DFT results

crystal, symmetry, theory, calculated fundamental gap from G0W0 without electron–hole interaction [eV]
V2O5, Pnma, "G₀W₀@r2SCAN, before the exciton", 3.70